DFT results

Hf3O [R-3c] / DFT (r2SCAN) / ratio of the second-greatest to the greatest of the three principal plasma energies 0.66 / share of sunlight that a flat surface absorbs 47 % / transmittance of daylight through a film 200 nm thick 0.00 % / plasmonic quality −ε1/ε2 at 555 nm 0.00 / reflectance at 555 nm 45 % / contrast of the reflectance between polarisations at 555 nm 7 points
Al20Si4P15 [I-4m2] / DFT (r2SCAN) / ratio of the second-greatest to the greatest of the three principal plasma energies 1 / share of sunlight that a flat surface absorbs 72 % / transmittance of daylight through a film 200 nm thick 9 % / plasmonic quality −ε1/ε2 at 555 nm 0.00 / reflectance at 555 nm 30 % / contrast of the reflectance between polarisations at 555 nm 5 points
Sc2SnSb [R-3m] / DFT (r2SCAN) / ratio of the second-greatest to the greatest of the three principal plasma energies 1 / share of sunlight that a flat surface absorbs 49 % / transmittance of daylight through a film 200 nm thick 0.00 % / plasmonic quality −ε1/ε2 at 555 nm 0.00 / reflectance at 555 nm 46 % / contrast of the reflectance between polarisations at 555 nm 4 points
Mg2TiWN4 [I-4m2] / DFT (r2SCAN) / ratio of the second-greatest to the greatest of the three principal plasma energies 1 / share of sunlight that a flat surface absorbs 50 % / transmittance of daylight through a film 10 nm thick 60 % / plasmonic quality −ε1/ε2 at 633 nm 0.00 / reflectance at 633 nm 36 % / contrast of the reflectance between polarisations at 633 nm 11 points
TaAu4 [I4/m] / DFT (r2SCAN) / ratio of the second-greatest to the greatest of the three principal plasma energies 0.98 / share of sunlight that a flat surface absorbs 45 % / transmittance of daylight through a film 200 nm thick 0.00 % / plasmonic quality −ε1/ε2 at 555 nm 0.00 / reflectance at 555 nm 47 % / contrast of the reflectance between polarisations at 555 nm 8 points
Rb3AgAu3 [Cmcm] / DFT (r2SCAN) / ratio of the second-greatest to the greatest of the three principal plasma energies 0.63 / share of sunlight that a flat surface absorbs 57 % / plasmonic quality −ε1/ε2 at 1064 nm 0.32 / reflectance at 1064 nm 46 % / contrast of the reflectance between polarisations at 1064 nm 39 points
Zr4CuAl [P-6m2] / DFT (r2SCAN) / ratio of the second-greatest to the greatest of the three principal plasma energies 1 / share of sunlight that a flat surface absorbs 42 % / transmittance of daylight through a film 10 nm thick 21 % / plasmonic quality −ε1/ε2 at 633 nm 0.00 / reflectance at 633 nm 54 % / contrast of the reflectance between polarisations at 633 nm 6 points